Calculated properties

We ran MACE-MPA-0 (machine-learned potential) on BiAgMgBa [F-43m] and found that its V/N is 30.2 A^3/atom. We ran r²SCAN+rVV10 shifted to the HSE06 gap on UBaS3 [Imma] and found that its refractive index at 589 nm for light polarized along a is 2.73 and its refractive index for 589 nm light polarised parallel to the b-axis is 2.61.